First-principles data

Pt$_3$Sn/AlAs(001) by r2SCAN -> interfacial energy -0.01 J m⁻²